| Compound | Symmetry | System | Method | Remark | Result |
|---|---|---|---|---|---|
| iron diindium tetraselenide | I$\bar{4}$2m | - | HSE06 | - | largest spin moment on one atom 3.557 μB |
| La2FeAlO6 | I4/m | +3% biaxial strain in the (001) plane | r²SCAN | not the ground state; doubtful: two programs disagree under PBEsol | largest spin moment on one atom 4.011 μB; energy relative to the unstrained cell 18.91 meV/atom |
| MoV$_2$TaO$_6$ | R3 | at a pressure of 7.5 GPa | r²SCAN | doubtful | largest spin moment on one atom 2.025 μB |
| Zr$_2$ZnFeO$_6$ | R3 | - | HSE06 | - | largest spin moment on one atom 3.697 μB |